DFT results

| compound | symmetry | system | functional | change in volume [%] |
|---|---|---|---|---|
| NiPbC2O6 | R-3m, rhombohedral | under 2.5 GPa | DFT-HSE06 | -2.719 |